SrCa₂BiN in P4/mmm, No. 123, vanadium atom occupying a Ca lattice site, in the growth that favours it most | r²SCAN+rVV10 with HSE06 band edges (remark: further charges may be stable) | charge-state +3 formation energy (E_F at the VB maximum): 1.79 eV | charge-state +2 formation energy (E_F at the VB maximum): 1.31 eV | charge-state +1 formation energy (E_F at the VB maximum): 1.65 eV | charge-state 0 formation energy (E_F at the VB maximum): 2.23 eV
GeSiSe₃ in C2/m, No. 12, H interstitial defect (Hᵢ), in the growth that favours it most | r²SCAN+rVV10 with HSE06 band edges | charge-state +1 formation energy (E_F at the VB maximum): 0.67 eV | charge-state 0 formation energy (E_F at the VB maximum): 1.83 eV | charge-state -1 formation energy (E_F at the VB maximum): 2.42 eV
HgCd3Se4 in Pmn21, Li on Cd's site, site 2a at 0 0.83 0.5, in the growth that favours it most | r²SCAN+rVV10 with HSE06 band edges | charge-state +1 formation energy (E_F at the VB maximum): 1.21 eV | charge-state 0 formation energy (E_F at the VB maximum): 0.91 eV | charge-state -1 formation energy (E_F at the VB maximum): 0.96 eV
CuPt-ordered GaAs₀.₅P₀.₅, P antisite on the Ga site (PGa), site 3a at 0 0 0, in the growth that favours it most | r²SCAN with HSE06 band edges | charge-state +2 formation energy (E_F at the VB maximum): 0.53 eV | charge-state +1 formation energy (E_F at the VB maximum): 1.38 eV | charge-state 0 formation energy (E_F at the VB maximum): 2.40 eV | charge-state -1 formation energy (E_F at the VB maximum): 4.10 eV | charge-state -2 formation energy (E_F at the VB maximum): 6.16 eV | charge-state -3 formation energy (E_F at the VB maximum): 8.22 eV
Ti₂Rh₂SbAs in Pm, No. 6, N atom occupying an As lattice site (NAs), site 1a at 0.25 0 0.24, in the growth that favours it most | r²SCAN with HSE06 band edges | charge-state -4 formation energy (E_F at the VB maximum): 9.02 eV
Mg₂Al₂Se₅ in P3̄m1, No. 164, Mg antisite on the Al site (MgAl), in the growth that favours it most | r²SCAN+rVV10 with HSE06 band edges (remark: further charges may be stable) | charge-state 0 formation energy (E_F at the VB maximum): 0.16 eV | charge-state -1 formation energy (E_F at the VB maximum): 0.73 eV
AgCuCdSiSe₄ in I4̄, No. 82, Se vacancy (VSe), in the growth that favours it most | r²SCAN with HSE06 band edges | charge-state +2 formation energy (E_F at the VB maximum): 1.24 eV | charge-state 0 formation energy (E_F at the VB maximum): 1.76 eV | charge-state -1 formation energy (E_F at the VB maximum): 3.05 eV | charge-state -2 formation energy (E_F at the VB maximum): 4.70 eV
low-pressure magnesium boron nitride, B antisite on the N site (BN), site 4e at 0 0 0.08, in the growth that favours it most | r²SCAN with HSE06 band edges (remark: further charges may be stable) | charge-state 0 formation energy (E_F at the VB maximum): 3.60 eV | charge-state -1 formation energy (E_F at the VB maximum): 5.18 eV | charge-state -2 formation energy (E_F at the VB maximum): 7.67 eV
AgCuCdSnSe₄ in I4̄, No. 82, Ag antisite on the Cd site (AgCd), in the growth that favours it most | r²SCAN+rVV10 with HSE06 band edges | charge-state 0 formation energy (E_F at the VB maximum): 0.62 eV | charge-state -1 formation energy (E_F at the VB maximum): 0.67 eV
ordered Cd₀.₂Zn₀.₈S in P3m1, No. 156, Cd antisite on the Zn site (CdZn), site 1b at 1/3 2/3 0.1, in the growth that favours it most | r²SCAN with HSE06 band edges | charge-state 0 formation energy (E_F at the VB maximum): 0.06 eV
GaAlTe₃ in Cc, No. 9, Al vacancy (VAl), in the growth that favours it most | r²SCAN+rVV10 with HSE06 band edges (remark: further charges may be stable) | charge-state -1 formation energy (E_F at the VB maximum): 1.66 eV | charge-state -2 formation energy (E_F at the VB maximum): 2.67 eV | charge-state -3 formation energy (E_F at the VB maximum): 3.92 eV
Cu₂Ga₂Se₃S in C2, No. 5, Ni atom occupying a Cu lattice site (NiCu), in the growth that favours it most | r²SCAN with HSE06 band edges | charge-state +1 formation energy (E_F at the VB maximum): -0.22 eV | charge-state 0 formation energy (E_F at the VB maximum): 0.47 eV | charge-state -1 formation energy (E_F at the VB maximum): 1.97 eV
Y₃BiO₇ in P1̄, No. 2, F atom occupying an O lattice site (FO), site 2i at 0.45 0.36 0.66, in equilibrium with the phases into which the crystal would decompose | r²SCAN with HSE06 band edges | charge-state +1 formation energy (E_F at the VB maximum): -1.69 eV
Ca₃InP₃ in Pnma, No. 62, Li atom occupying a Ca lattice site (LiCa), site 4c at 0.27 0.25 0.29, in the growth that favours it most | r²SCAN with HSE06 band edges (remark: further charges may be stable) | charge-state 0 formation energy (E_F at the VB maximum): 1.17 eV | charge-state -1 formation energy (E_F at the VB maximum): 1.30 eV
KNa₂P₃O₉ in P1̄, No. 2, Cl atom occupying an O lattice site (ClO), site 2i at 0.39 0.11 0.23, in the growth that favours it most | r²SCAN with HSE06 band edges | charge-state +1 formation energy (E_F at the VB maximum): -1.92 eV | charge-state 0 formation energy (E_F at the VB maximum): 2.70 eV | charge-state -1 formation energy (E_F at the VB maximum): 7.09 eV
AuAlTe2 in P42/m, interstitial H, in the growth that favours it most | r²SCAN+rVV10 with HSE06 band edges | charge-state +1 formation energy (E_F at the VB maximum): 0.72 eV | charge-state 0 formation energy (E_F at the VB maximum): 1.89 eV | charge-state -1 formation energy (E_F at the VB maximum): 3.10 eV
α-GeTe in R3m, In on Ge's site, in the growth that favours it most | r²SCAN+rVV10 with HSE06 band edges (remark: further charges may be stable) | charge-state 0 formation energy (E_F at the VB maximum): 0.84 eV | charge-state -1 formation energy (E_F at the VB maximum): 0.94 eV
orthorhombic zinc tantalate, Cl atom occupying an O lattice site (ClO), site 8d at 0.22 0.46 0.57, in the growth that favours it most | r²SCAN with HSE06 band edges (remark: further charges may be stable) | charge-state +1 formation energy (E_F at the VB maximum): -1.70 eV
CaCdSn₂Se₄ in P2/m, No. 10, Se vacancy (VSe), site 2m at 0.26 0 0.76, in the growth that favours it most | r²SCAN+rVV10 with HSE06 band edges | charge-state +2 formation energy (E_F at the VB maximum): 0.90 eV | charge-state +1 formation energy (E_F at the VB maximum): 1.17 eV | charge-state 0 formation energy (E_F at the VB maximum): 1.44 eV
chalcopyrite zinc silicon phosphide in I4̄2d, No. 122, interstitial Si (Siᵢ), in the growth that favours it most | r²SCAN with HSE06 band edges | charge-state -2 formation energy (E_F at the VB maximum): 8.49 eV
NaVO₂F₂ in P2₁, No. 4, F vacancy (Vac_F), site 2a at 0.36 0.5 0.24, in the growth that favours it most | r²SCAN with HSE06 band edges (remark: further charges may be stable) | charge-state +1 formation energy (E_F at the VB maximum): -2.03 eV | charge-state 0 formation energy (E_F at the VB maximum): 0.47 eV
chalcopyrite copper aluminium diselenide in I4̄2d, No. 122, Al vacancy (VAl), in the growth that favours it most | r²SCAN with HSE06 band edges (remark: further charges may be stable) | charge-state -2 formation energy (E_F at the VB maximum): 3.10 eV | charge-state -3 formation energy (E_F at the VB maximum): 4.88 eV
ordered Mg₀.₂Cd₀.₈Te in I4̄m2, No. 119, Mg antisite on the Cd site (MgCd), site 4e at 0 0 0.4, in the growth that favours it most | r²SCAN+rVV10 with HSE06 band edges | charge-state 0 formation energy (E_F at the VB maximum): 0.01 eV
Sr₂ZnS₃ in Pnma, No. 62, Li atom occupying a Sr lattice site (LiSr), site 4c at 0.24 0.25 0.96, in the growth that favours it most | r²SCAN with HSE06 band edges (remark: further charges may be stable) | charge-state +1 formation energy (E_F at the VB maximum): 0.80 eV | charge-state 0 formation energy (E_F at the VB maximum): 1.27 eV | charge-state -1 formation energy (E_F at the VB maximum): 1.80 eV